{"formula": "NiPt2Cu5", "sg": "Pbam", "xc": "r²SCAN", "resistivity times mean free path along worst axis [×10⁻¹⁶ Ω m²]": 11.5, "spin polarisation of current [%]": 46}
{"formula": "PdAu2Al4", "sg": "R-3m", "xc": "SevenNet-l3i5 (machine-learned potential)", "remark": "without LO-TO splitting", "top optical phonon [cm⁻¹]": 277}
{"formula": "GaAl2PAs2", "sg": "I-4m2", "xc": "r²SCAN", "hole mass (harmonic mean over directions) [m_e]": 0.266}
{"formula": "cubic Bi4Si3O12 (100) with a SiO2 (001) [P4_12_12] overlayer", "xc": "r2SCAN+rVV10", "work of separation [J/m²]": 0.86, "shortest distance across [Å]": 1.63, "interface dipole [eV]": 0.75}